DFT results

1. MnAg₃Au₆ (P-1, No. 2): r2SCAN meta-GGA states at the Fermi level per eV per atom of its element (Mn 3d) 0.33, states at the Fermi level per eV per atom of its element (Ag 4d) 0.046, states at the Fermi level per eV per atom of its element (Au 5d) 0.069